First-principles data

* magnesium cadmium selenide Mg₂CdSe₃ [Cc]: HSE06 least vertical distance from the electrons' band to the next, near its edge, in HSE06, up to 5 eV 1.47 eV